Computed values

r2SCAN+rVV10 run on antimony triazide in P-1, (101)-oriented surface finished: surface energy γ = 0.2 J m⁻²
r2SCAN+rVV10 run on InGe2O6 in P-31m, (10-11) surface finished: surface energy γ = 1.1 J m⁻²
r2SCAN+U run on manganese dioxide in I4/m, (310)-oriented surface finished: surface energy γ = 1.1 J m⁻²
DFT (r2SCAN) run on Mn3Pd7 in C2/m, (111)-oriented surface finished: surface energy γ = 1.8 J m⁻²
DFT (r2SCAN) run on YGaN2 in Pmc21, (120) surface finished: surface energy γ = 1.3 J m⁻²
DFT (r2SCAN) run on Lu3Sc5Ni8 in Pm-3m, (321)-oriented surface, spin-unpolarized finished: surface energy γ = 1.5 J m⁻²
vdW-DF3-opt2 run on Sr2PdZn in R3m, (11-20) surface, 8.8 Å film (remark: doubtful: it includes the strain energy of another functional's geometry) finished: surface energy γ = 0.7 J m⁻²
r2SCAN+rVV10 run on Ba2CuSi3 in P6/mmm, (20-21) surface finished: surface energy γ = 0.9 J m⁻²
DFT (r2SCAN) run on Ag2BeSiS4 in I-42m, (112)-oriented surface finished: surface energy γ = 0.4 J m⁻²
DFT (r2SCAN) run on NdPaC2 in P2/m, (11-3)-oriented surface finished: surface energy γ = 1.0 J m⁻²
DFT (r2SCAN) run on Cu4Au2Be2Te3 in P-4m2, (001)-oriented surface finished: surface energy γ = 0.4 J m⁻²
DFT (r2SCAN) run on Li6Au in Cmcm, (221)-oriented surface finished: surface energy γ = 0.6 J m⁻²
r2SCAN+rVV10 run on Ga2Se5 in C2, (20-1) surface finished: surface energy γ = 0.1 J m⁻²
r2SCAN+rVV10 run on RbSb in P2_1/c, (101)-oriented surface finished: surface energy γ = 0.2 J m⁻²
DFT (r2SCAN) run on CoPdNi3 in R3m, (11-20)-oriented surface, 6.3-Å-thick slab finished: surface energy γ = 2.1 J m⁻²
vdW-DF3-opt1 run on TaW2Mo in Immm, (010)-oriented surface, 6.7-Å-thick slab (remark: doubtful: it includes the strain energy of another functional's geometry) finished: surface energy γ = 3.5 J m⁻²